Calculated properties

| Crystal | Space group | Theory | Result |
|---|---|---|---|
| monoclinic Pd₂CuZn | No. 12 | HSE06 | volume of the conventional unit cell 112.8 Å³; number of atoms in the cell 8 |
| orthorhombic ordered In₀.₂₅Ga₀.₇₅P₀.₂₅Sb₀.₇₅ | No. 25 | PET-MAD-S 1.6 (machine-learned potential) | cell volume 222.8 Å³; number of atoms in the cell 8; volume per atom 27.86 Å³ |
| tetragonal H₄NI | No. 129 | LDA | conventional cell volume 147.0 Å³; number of atoms in the cell 12 |
| monoclinic ordered GeS₀.₂₅Se₀.₇₅ | No. 6 | rev-vdW-DF2 | unit cell volume 182.0 Å³; number of atoms in the cell 8; volume per atom 22.76 Å³ |
| tetragonal DyBiO₂Cl₂ | No. 99 | HSE06 | conventional cell volume (Z = 1) 106.5 Å³ |
| BiCu₃O₂(SeO₃)₂Cl francisite | - | r²SCANh | cell volume (Z = 2) 442.5 Å³ |
| ScAlTa2O8 | Cmmm | PBEsol | cell volume V (Z = 2) 265.6 Å³; volume per atom 11.07 Å³ |
| rhombohedral HfMoC₂ | No. 160 | BLYP | volume of the conventional unit cell (hexagonal axes) 143.1 Å³; number of formula units Z 3 |